Computed values

Mg₂BN₂Br (C2/c) by AFQMC on cohesion (with the RPA's size correction) -> E_coh (AFQMC) 4.671 eV per atom, correlation fraction of the cohesive energy (E_coh^corr/E_coh) 32 %